compound; space group; case; method; formation energy [eV/atom]
NiFeSi; Pnma; no spin; DFT-r2SCAN; -0.19
Zn6Pt5Ni; P2/m; -; DFT-r2SCAN; -0.56